First-principles data

formula, symmetry, method, remark, result
NpNi2Ge2, "I4/mmm, No. 139", rVV10, not the ground state, conventional cell volume 167.3 Å³; number of formula units Z 2
BaZrTi2O7, "Imma, No. 74", SevenNet-0 (machine-learned potential), -, unit cell volume (44 atoms) 559.6 Å³
AuAsP2O7, C2, MACE-MPA-0 (machine-learned potential), -, volume of the unit cell (Z = 2) 301.5 Å³
cadmium indium selenide, "I422, No. 97", r2SCAN+D3(BJ), -, cell volume V (14 atoms) 368.6 Å³
Cs2IrCl4IBr, "I4mm, No. 107", PBEsol, -, cell volume 556.8 Å³; number of atoms in the cell 18
Li2ThGeSe2S2, "P2/m, No. 10", PET-MAD-S 1.6 (machine-learned potential), -, conventional cell volume (8 atoms) 177.8 Å³
VMoC, "I-4m2, No. 119", PBEsol, -, volume of the conventional unit cell 139.2 Å³; number of formula units Z 4
Ba3AcMn2O8, Amm2, r2SCAN+U, -, conventional cell volume (Z = 2) 415.2 Å³
BeHgZn2S4, "R3m, No. 160", PET-OMAD-S (machine-learned potential), -, "unit-cell volume (hexagonal axes, Z = 3) 461.8 Å³"
Fe2V2O7, "C2/c, No. 15", PET-OMat-S (machine-learned potential), -, volume of the conventional unit cell 636.3 Å³; number of atoms in the cell 44
HfSi5N8, I-4, PET-MAD-S 1.6 (machine-learned potential), -, conventional cell volume 292.7 Å³; number of atoms in the cell 28
HgTaO3, R-3, r2SCAN+U, -, unit cell volume (hexagonal axes) 639.0 Å³; number of atoms in the cell 30
Hg3ZnSe4, "Amm2, No. 38", HSE06, -, volume of the unit cell (16 atoms) 444.8 Å³; volume per atom 27.80 Å³
IrPdGe, "P4/nmm, No. 129", r²SCAN, -, unit cell volume (Z = 2) 94.67 Å³
AlSnS2, "I4/mcm, No. 140", r²SCAN, -, unit cell volume 381.6 Å³; number of formula units Z 4; volume per atom 23.85 Å³
SnGe3S4, "Pm, No. 6", r2SCAN+rVV10, -, cell volume V 175.3 Å³; number of atoms in the cell 8